* tetragonal CsAuCl₃ (001)/kesterite Cu₂ZnSnS₄ (001) junction: r2SCAN+rVV10 with HSE06 band edges valence offset (film less substrate) 0.0466 eV, conduction offset (film less substrate) -0.444 eV
* aragonite-type LaBO₃ (011)/zircon-type ZrSiO₄ (110) junction: r2SCAN+rVV10 with HSE06 band edges valence offset (film less substrate) 1.36 eV, conduction offset (film less substrate) 1.61 eV
* hexagonal AlN (10-10)/zinc-blende ZnTe (100) junction: r2SCAN+rVV10 with HSE06 band edges valence offset (film less substrate) -2.04 eV, conduction offset (film less substrate) 1.57 eV
* tetragonal HfO₂ (100)/cubic InP (110) junction: r2SCAN+rVV10 with HSE06 band edges valence offset (film less substrate) -2.95 eV, conduction offset (film less substrate) 1.97 eV
* cubic LiCl (100)/MoSi2-type OsAl₂ (001) junction: r2SCAN+rVV10 with HSE06 band edges valence offset (film less substrate) -4.35 eV, conduction offset (film less substrate) 2.50 eV
* chalcopyrite CuInTe₂ (110)/cubic CuI (110) junction: r2SCAN+rVV10 (remark: not checked against measurements) valence offset (film less substrate) 0.16 eV, conduction offset (film less substrate) -1.08 eV
* rhombohedral RbNdS₂ (0001)/rhombohedral MoS₂ (0001) junction: r2SCAN+rVV10 with HSE06 band edges (remark: 4f levels left out) valence offset (film less substrate) 0.83 eV, conduction offset (film less substrate) 2.50 eV
* tetragonal KInTe₂ (100)/hexagonal CdS (0001)A junction: r2SCAN+rVV10 with HSE06 band edges valence offset (film less substrate) 0.481 eV, conduction offset (film less substrate) -0.101 eV
* Pm-3m Sr3BiN(110) on Fd-3m Si(100), fit 3: r2SCAN+rVV10 with HSE06 band edges valence offset (film less substrate) 0.0820 eV, conduction offset (film less substrate) -0.309 eV
* orthorhombic BiVO₄ (010)/cubic Lu₂O₃ (100) junction: r2SCAN+rVV10 with HSE06 band edges valence offset (film less substrate) -0.12 eV, conduction offset (film less substrate) -2.29 eV
* monoclinic BaTi₂O₅ (10-1)/rhombohedral NaInSe₂ (10-14) junction: r2SCAN+rVV10 with HSE06 band edges valence offset (film less substrate) -0.92 eV, conduction offset (film less substrate) 0.87 eV
* tetragonal CdSnAs₂ (100)/tetragonal InGaSb₂ (001) [zincblende (100)] junction, fit 3: HSE (remark: not checked against measurements) valence offset (film less substrate) -0.47 eV, conduction offset (film less substrate) -0.40 eV
* orthorhombic K₂Se₃ (100)/trigonal La₂O₂S (01-11) junction: r2SCAN+rVV10 with HSE06 band edges valence offset (film less substrate) 0.581 eV, conduction offset (film less substrate) -2.02 eV
* tetragonal SnO₂ (110)/orthorhombic TiP₂S₆ (110) junction: r2SCAN+rVV10 with HSE06 band edges valence offset (film less substrate) -1.26 eV, conduction offset (film less substrate) -0.73 eV
* monoclinic Bi₂In₄S₉ (001)/orthorhombic GeSe (001) junction: r2SCAN+rVV10 with HSE06 band edges valence offset (film less substrate) -1.92 eV
* cubic AlP (111)A/cubic GaAs (111)B junction, fit 3: HSE (remark: not checked against measurements) valence offset (film less substrate) -1.24 eV
* cubic BaF₂ (110)/β-PbF₂ (110) junction, fit 2: r2SCAN+rVV10 with HSE06 band edges valence offset (film less substrate) -2.13 eV, conduction offset (film less substrate) 1.28 eV
* cubic C (100)/cubic RuGe (100) junction: r2SCAN+rVV10 with HSE06 band edges valence offset (film less substrate) -0.16 eV, conduction offset (film less substrate) 4.59 eV
* tetragonal Ba₂CaWO₆ (001)/tetragonal AlInP₂ (100) [zincblende (110)] junction: r2SCAN+rVV10 with HSE06 band edges valence offset (film less substrate) -2.50 eV, conduction offset (film less substrate) -0.44 eV
* cubic AlAs (110)/spinel ZnCr₂O₄ (110) junction: r2SCAN+rVV10 with HSE06 band edges valence offset (film less substrate) 1.53 eV, conduction offset (film less substrate) -0.75 eV
* cubic InAs (110)/cubic AlAs (100) junction: r2SCAN+rVV10 with HSE06 band edges valence offset (film less substrate) 0.553 eV, conduction offset (film less substrate) -1.14 eV
* rhombohedral MoS₂ (0001)/tetragonal SnO₂ (101) junction: r2SCAN+rVV10 with HSE06 band edges valence offset (film less substrate) 2.32 eV, conduction offset (film less substrate) 0.88 eV
* monoclinic Zn₃Mo₂O₉ (10-2)/rhombohedral BaGeF₆ (10-10) junction: r2SCAN+rVV10 with HSE06 band edges valence offset (film less substrate) 3.15 eV, conduction offset (film less substrate) -1.00 eV
* monoclinic InGa₃N₄ (010) [wurtzite (11-20)]/cubic NaCl (100) junction: r2SCAN+rVV10 with HSE06 band edges valence offset (film less substrate) 2.86 eV, conduction offset (film less substrate) -1.64 eV
* Fddd Ag2SO4(011) on P-4m2 Ga2AsP(100) [zincblende (110)]: r2SCAN+rVV10 with HSE06 band edges valence offset (film less substrate) -2.20 eV, conduction offset (film less substrate) -0.79 eV
* rock-salt NaI (100)/tetragonal BaHI (001) junction: r2SCAN+rVV10 with HSE06 band edges valence offset (film less substrate) -0.615 eV, conduction offset (film less substrate) 0.360 eV
* tetragonal PdS (110)/orthorhombic InBr (110) junction: r2SCAN+rVV10 with HSE06 band edges valence offset (film less substrate) -0.90 eV, conduction offset (film less substrate) -1.32 eV
* I-42d CuGaSe2(110) on P-4m2 AlGaAs2(112) [zincblende (110)], fit 2: r2SCAN+rVV10 with HSE06 band edges (remark: not checked against measurements) valence offset (film less substrate) -0.08 eV, conduction offset (film less substrate) -0.46 eV
* P-3m1 CaMg2N2(10-11) on P-1 CaGe2O5(100): r2SCAN+rVV10 with HSE06 band edges valence offset (film less substrate) 3.42 eV, conduction offset (film less substrate) 2.06 eV
* Pnnm RuP2(010) on Fm-3m BaTe(100): r2SCAN+rVV10 with HSE06 band edges valence offset (film less substrate) -0.15 eV, conduction offset (film less substrate) -1.15 eV
* P63/mmc WSe2(0001) on R-3c NaNO3(0001): r2SCAN+rVV10 with HSE06 band edges valence offset (film less substrate) 2.89 eV, conduction offset (film less substrate) -0.820 eV
* monoclinic Y₂MoO₆ (010)/rhombohedral Ga₂O₃ (01-12) junction: r2SCAN+rVV10 with HSE06 band edges valence offset (film less substrate) 0.71 eV, conduction offset (film less substrate) -0.59 eV